Simulation summary

LuW in Pm-3m by r2SCAN => conventional cell volume 42.22 Å³, number of atoms in the cell 2
TlAsF$_{6}$ in R-3 by PBEsol => conventional cell volume (hexagonal axes, 24 atoms) 369.3 Å³
AgCuAl2Te4 in I-4 by HSE06 => cell volume V (Z = 2) 467.2 Å³, volume per atom 29.20 Å³
In2GaPSb2 in I-4m2 by r2SCAN => volume of the unit cell (Z = 2) 357.2 Å³, volume per atom 29.77 Å³
Ho$_{2}$GaSb$_{4}$ in P-4m2 by r2SCAN+rVV10 => cell volume V 184.8 Å³, number of atoms in the cell 7
VMn$_{3}$In$_{2}$C$_{2}$ in P3m1 by r2SCAN => unit-cell volume 105.1 Å³, number of atoms in the cell 8, volume per atom 13.14 Å³
PbZnSeTe in P3m1 by LDA => unit cell volume (4 atoms) 121.7 Å³
CaYAgSSe2 in Cmcm by PBEsol => cell volume (Z = 4) 537.2 Å³
K$_{2}$PdZn$_{2}$Cl$_{8}$ in C2/m by PBEsol => unit-cell volume 734.1 Å³, number of formula units Z 2, volume per atom 28.23 Å³
Li$_{3}$Ca$_{4}$Al$_{2}$H$_{9}$ in I4mm by r2SCAN => unit cell volume 445.0 Å³, number of formula units Z 2, volume per atom 12.36 Å³
NaPuCl$_{5}$ in C2/c by r2SCAN+rVV10 => unit-cell volume 760.5 Å³, number of formula units Z 4
CoAgAl$_{2}$ in P4/mmm by PET-OMat-S (machine-learned potential) => cell volume 56.29 Å³, number of formula units Z 1, volume per atom 14.07 Å³